orthorhombic Cu2AgF4 in Cmmm
functional: SevenNet-0 (machine-learned potential)
volume of the unit cell: 200.3 Å³
number of formula units Z: 2

tetragonal EuIr2Si2 in I4/mmm
functional: AM05
volume of the unit cell: 165.9 Å³
number of atoms in the cell: 10

Sr2SO in Pmma
functional: WC
volume of the unit cell: 172.1 Å³
number of formula units Z: 2
volume per atom: 21.51 Å³

orthorhombic Sc6FeCoAg4 in Amm2
functional: HSE06
volume of the unit cell (24 atoms): 442.8 Å³
volume per atom: 18.45 Å³

hexagonal Hf4Al3 in P6/mmm
functional: optB88-vdW
volume of the unit cell (7 atoms): 133.6 Å³

La2PtSi3 in Pmma
functional: r2SCAN
volume of the unit cell (Z = 2): 264.2 Å³
volume per atom: 22.02 Å³

monoclinic germanium phosphide
functional: HSE06+D3
volume of the unit cell: 461.5 Å³
number of atoms in the cell: 24

trigonal ScGe2InTe5 in P3m1
functional: rVV10
volume of the unit cell: 272.8 Å³
number of formula units Z: 1

tetragonal LiBeAs in P4/nmm
functional: r2SCAN
volume of the unit cell: 86.52 Å³
number of atoms in the cell: 6
volume per atom: 14.42 Å³

orthorhombic CrVW2O8 in Cmmm
functional: r2SCAN+U
volume of the unit cell (24 atoms): 259.2 Å³
volume per atom: 10.80 Å³

triclinic Li2Pu2Br7 in P-1
functional: r2SCAN+rVV10
volume of the unit cell: 488.3 Å³
number of formula units Z: 1
volume per atom: 44.39 Å³

monoclinic Al7P2As3Sb2 in Cm
functional: PBEsol
volume of the unit cell: 667.0 Å³
number of atoms in the cell: 28
volume per atom: 23.82 Å³

In7As6Sb in I-4m2
functional: PET-OMAD-S (machine-learned potential)
volume of the unit cell (Z = 2): 815.4 Å³
volume per atom: 29.12 Å³

trigonal Pd2Cu2InSnBi2 in P3m1
functional: PBEsol
volume of the unit cell (Z = 1): 161.7 Å³

In4PAsSb2 in Amm2
functional: TM
volume of the unit cell: 486.9 Å³
number of formula units Z: 2

tetragonal Sc2InGaN4 in I4/mmm
functional: MACE-MPA-0 (machine-learned potential)
volume of the unit cell: 184.2 Å³
number of atoms in the cell: 16

Ni3AgCu2Al2 in R3m
functional: MACE-MPA-0 (machine-learned potential)
volume of the unit cell (hexagonal axes, 24 atoms): 304.2 Å³
volume per atom: 12.68 Å³

LiNbO3-type ZnGeO3 in R3c
functional: rigid-ion Morse (force field)
volume of the unit cell (hexagonal axes, Z = 6): 283.4 Å³
volume per atom: 9.447 Å³

orthorhombic Nb2MoWS8 in Pmm2
functional: r2SCAN+D3(BJ)
volume of the unit cell: 224.5 Å³
number of atoms in the cell: 12

MgS in P42/mnm
functional: r2SCAN+D3(BJ)
volume of the unit cell (Z = 4): 186.3 Å³

tetragonal In2Al2AsSb3 in P-4m2
functional: r2SCAN
volume of the unit cell: 244.5 Å³
number of formula units Z: 1

Au2InAlTe4 in I-4
functional: PET-OMat-S+D3(BJ) (machine-learned potential)
volume of the unit cell: 500.7 Å³
number of formula units Z: 2

monoclinic Mg2Co10As3P in C2
functional: HSE06
remark: doubtful: it relaxed to a cell whose proportions differ from the given one's by over 8%
volume of the unit cell: 466.3 Å³
number of atoms in the cell: 32

rhombohedral HfV2Fe9 in R-3m
functional: r2SCAN
volume of the unit cell (hexagonal axes, 36 atoms): 474.8 Å³

monoclinic aluminium phosphate (AlPO4) in P21
functional: LDA
volume of the unit cell (Z = 2): 172.3 Å³
volume per atom: 14.36 Å³

orthorhombic LiScVO4 in Imma
functional: r2SCAN+U
volume of the unit cell (28 atoms): 308.3 Å³
volume per atom: 11.01 Å³

diamond cubic Si in Fd-3m
functional: GFN1-xTB (tight binding)
volume of the unit cell: 175.9 Å³
number of atoms in the cell: 8

Cs2AgPbBr5Cl in I4mm
functional: SevenNet-0 (machine-learned potential)
volume of the unit cell: 741.7 Å³
number of atoms in the cell: 20

orthorhombic SrInBi in Pnma
functional: r2SCAN
volume of the unit cell: 425.8 Å³
number of atoms in the cell: 12

monoclinic LaRuH5 in P21/m
functional: r2SCAN
volume of the unit cell (14 atoms): 132.6 Å³

face-centered cubic Rn
functional: PET-MAD-S 1.6+D3(BJ) (machine-learned potential)
volume of the unit cell (4 atoms): 266.1 Å³

orthorhombic lead telluride (PbTe) in Cmcm
functional: GFN1-xTB (tight binding)
volume of the unit cell: 241.3 Å³
number of atoms in the cell: 8
volume per atom: 30.16 Å³